## YBi2Mn3O11 in Pn-3
HSE06 hybrid DFT results
unit cell volume (Z = 4): 735.8 Å³

## Mg6SO3Se2 in #1
r2SCAN+rVV10 results
unit cell volume (Z = 1): 205.7 Å³

## ZrNbC in #160
r2SCAN meta-GGA results
unit cell volume (hexagonal axes, Z = 3): 140.5 Å³

## CoIn4 in #221
HSE06 hybrid DFT results
unit cell volume: 121.2 Å³
number of formula units Z: 1

## Ti2Br4ICl in #6
optPBE-vdW results
unit cell volume: 243.0 Å³
number of atoms in the cell: 8

## hcp cadmium
DFT (PBE) results
unit cell volume (2 atoms): 45.60 Å³
volume per atom: 22.80 Å³

## CdZnGe2P4 in #82
DFT-LDA results
unit cell volume: 325.9 Å³
number of atoms in the cell: 16
volume per atom: 20.37 Å³

## FeCo3Ga4 in #123
r2SCAN meta-GGA results
unit cell volume: 95.60 Å³
number of formula units Z: 1

## FeCrTeO6 in P42nm
r2SCAN meta-GGA results
unit cell volume (18 atoms): 189.9 Å³

## Ag2CuInS4 in #40
r2SCAN meta-GGA results
unit cell volume: 700.2 Å³
number of formula units Z: 4

## rock-salt TiC in Fm-3m
SCAN results
unit cell volume: 80.92 Å³
number of atoms in the cell: 8
volume per atom: 10.11 Å³

## Ti2HfC3 in #139
DFT (PBEsol) results
unit cell volume (12 atoms): 129.0 Å³

## AlIn3S2Se4 in #1
DFT-LDA results
unit cell volume: 259.5 Å³
number of formula units Z: 1

## MgCdZn2S4 in #156
DFT (PBE) results
unit cell volume: 178.9 Å³
number of formula units Z: 1

## Ba3ZrTi2O9 in #164
HSE06 hybrid DFT results
unit cell volume (15 atoms): 198.7 Å³

## CuSnF5 in #15
r2SCAN meta-GGA results
unit cell volume (Z = 4): 413.8 Å³

## Ti2TaPd3Ge3 in #38
LAK results
unit cell volume (18 atoms): 292.6 Å³
volume per atom: 16.25 Å³

## V6FeGe in #200
MACE-MPA-0 (machine-learned potential) results
unit cell volume (Z = 1): 101.8 Å³
volume per atom: 12.72 Å³

## Sn3Ge5Se8 in #8
PET-MAD-S 1.6 (machine-learned potential) results
remark: doubtful: it relaxed to a cell whose proportions differ from the given one's by over 8%
unit cell volume: 813.0 Å³
number of formula units Z: 2
volume per atom: 25.41 Å³

## titanium monoboride in #63
r2SCAN meta-GGA results
unit cell volume (Z = 4): 84.64 Å³

## SrGa4 in #69
BEEF-vdW results
unit cell volume (Z = 4): 446.0 Å³
volume per atom: 22.30 Å³

## Cu2GaFeTe4 in #82
r2SCAN meta-GGA results
unit cell volume: 428.9 Å³
number of formula units Z: 2

## CaGeCl4 in C2/m
DFT-LDA results
unit cell volume: 295.2 Å³
number of atoms in the cell: 12
volume per atom: 24.60 Å³

## Co2Pt2IrAl in P4mm
HSE06 hybrid DFT results
unit cell volume: 83.55 Å³
number of atoms in the cell: 6